DFT results

NaLa5S8 in I-4 by DFT (r2SCAN) => computed hydrostatic deformation potential of the lowest direct gap (dE/d ln V) 1.35 eV, B 67.3 GPa
HfAgAu in P4/mmm by DFT (r2SCAN) => net spin moment with SOC 0.06 μB per formula unit